Calculated properties

At the r2SCAN+rVV10 level, orthorhombic Ba2ZrO3 (Immm) shows a magnetic moment of 0.00 μB/formula unit.
At the DFT-HSE06 level, GeSi2O6 (C2) shows a magnetic moment of 0.00 μB/formula unit.
At the r2SCAN+U level, orthorhombic KNpO3 (Pnma) shows a magnetic moment of 2.0 μB/formula unit.
According to optB86b-vdW, tetragonal TlPbTe2Cl2 (P4mm) has a magnetic moment of 0.00 μB/formula unit.
According to DFT-r2SCAN, Ti3Cu (Pm-3m) has a magnetic moment of 1.42 μB/formula unit.
According to DFT-r2SCAN, WRuB2 (Amm2) has a magnetic moment of 0.00 μB/formula unit.
At the SOGGA level, rhombohedral CuFeSb (R3m) (remark: other calculations of this phase find no net moment) shows a magnetic moment of 2.32 μB/formula unit.
According to DFT-r2SCAN, Pt3Ga (P63/mmc) has a magnetic moment of 0.00 μB/formula unit.
According to r2SCAN+D4, r-BN (R3m) has a magnetic moment of 0.00 μB/formula unit.
At the DFT-r2SCAN level, B2 YbCd shows a magnetic moment of 0.00 μB/formula unit.
At the DFT-r2SCAN level, C14 VBe2 shows a magnetic moment of 0.00 μB/formula unit.
At the PBEsol+SOC level, orthorhombic UAu2Al2 (Cmme) (remark: not the ground state) shows a magnetic moment of 1.88 μB/formula unit.
According to DFT-r2SCAN, CsAu (Fm-3m) has a magnetic moment of 0.00 μB/formula unit.
According to DFT-r2SCAN, tetragonal UCu2Si2 (I4/mmm) has a magnetic moment of 0.00 μB/formula unit.
At the r2SCANh level, tetragonal CuIn3Sb2Te2 (P-4m2) shows a magnetic moment of 0.00 μB/formula unit.
At the r2SCAN+U level, monoclinic Zn7Fe22O40 (Cm) shows a magnetic moment of 80.00 μB/formula unit.